With DFT-r2SCAN, we obtain for MAX-phase Ti$_{2}$GaN a mean linear expansion coefficient α at 1000 K of 9.8 10⁻⁶/K and a mean linear expansion coefficient α at 1300 K of 10.0 10⁻⁶/K.
Calculations on monoclinic Ag$_{2}$ZnSiS$_{4}$ (Pc) with DFT-r2SCAN yield a mean linear expansion coefficient α at 1000 K of 10.4 10⁻⁶/K.
Experimentally, SiC (P63mc) has a linear thermal expansion coefficient of 4.5 10⁻⁶/K (6H). Calculations on 6H-SiC (P63mc) with DFT-r2SCAN yield a mean linear expansion coefficient α at 100 K of 0.2 10⁻⁶/K, a mean linear expansion coefficient α at 200 K of 1.2 10⁻⁶/K, a mean linear expansion coefficient α at room temperature of 2.5 10⁻⁶/K, a mean linear expansion coefficient α at 400 K of 3.4 10⁻⁶/K, a mean linear expansion coefficient α at 500 K of 4.0 10⁻⁶/K and a mean linear expansion coefficient α at 700 K of 4.7 10⁻⁶/K.